First-principles data

SevenNet-0 (machine-learned potential) run on AuAlAsI (space group R3m) finished: unit cell volume (hexagonal axes) = 337.4 Å³, number of atoms in the cell = 12
r2SCAN meta-GGA run on CsNa₂Pb₂Cl₇ (space group I4/mmm, no. 139) finished: unit cell volume = 744.2 Å³, number of formula units Z = 2, volume per atom = 31.01 Å³
DFT-LDA run on Fe2GeO4 (space group Fd-3m) finished: unit cell volume (Z = 8) = 563.5 Å³
revTPSS run on ZrTi₃O₈ (space group Immm, no. 71) finished: unit cell volume = 269.0 Å³, number of formula units Z = 2, volume per atom = 11.21 Å³
DFT (PBEsol) run on La2Pd2Bi (space group P4/mbm) finished: unit cell volume (Z = 2) = 244.9 Å³, volume per atom = 24.49 Å³
r2SCAN+rVV10 run on K₂PdS₂ (space group Immm, no. 71) finished: unit cell volume (Z = 2) = 236.1 Å³, volume per atom = 23.61 Å³
DFT (PBEsol) run on K₂HgSnSSe₃ (space group Cm, no. 8) finished: unit cell volume (Z = 2) = 484.2 Å³
MACE-MPA-0 (machine-learned potential) run on Rb₄CoAuC₄ (space group P3̄m1, no. 164) finished: unit cell volume = 261.1 Å³, number of formula units Z = 1
r2SCAN+rVV10 run on KLa5Th2O2 (space group C2/m) finished: unit cell volume (40 atoms) = 1136 Å³, volume per atom = 28.41 Å³
r2SCAN meta-GGA run on Mg₅Zr₃ (space group P4/mmm, no. 123) finished: unit cell volume (Z = 1) = 181.4 Å³, volume per atom = 22.68 Å³
rSCAN run on Te (space group P3₁21, no. 152) finished: unit cell volume = 108.6 Å³, number of atoms in the cell = 3
r2SCANh run on Rb3V5O14 (space group P31m) finished: unit cell volume = 346.5 Å³, number of atoms in the cell = 22, volume per atom = 15.75 Å³
r2SCAN meta-GGA run on AgAuF₃ (space group Pmmn, no. 59) finished: unit cell volume = 149.1 Å³, number of atoms in the cell = 10
r2SCAN meta-GGA run on Ni₄AgSb (space group C2/m, no. 12) finished: unit cell volume = 156.1 Å³, number of formula units Z = 2
DFT (PBE) run on SmTiFe11C (space group Imm2) finished: unit cell volume (Z = 2) = 354.2 Å³, volume per atom = 12.65 Å³
r2SCAN meta-GGA run on Ca₃ErGa₂ (space group Pmc2₁, no. 26) finished: unit cell volume (Z = 2) = 331.2 Å³